DFT results

formula  space group  experiment  method  result
triclinic As1 Na1 Np1 O6  #2  -  r2SCAN+U  hull distance 0.0 meV atom⁻¹; ρ 5.05 g/cm³
tetragonal Mo4 Nb5  #139  -  r²SCAN  imaginary part of the interband dielectric function at 3 eV 20; imaginary part of the interband dielectric function at 5 eV 20
tetragonal Cu2 Gd1 Ge2  #139  -  PET-OMat-S (machine-learned potential)  E<sub>f</sub> -0.51 eV/atom
trigonal SrCl<sub>2</sub>·6H<sub>2</sub>O  #150  refractive index = 1.536 (at 589 nm, in the basal plane, 298 K), refractive index = 1.4856 (trigonal, at 589 nm, along c)  r²SCAN  ordinary refractive index 1.557; index of refraction for c-polarized light 1.507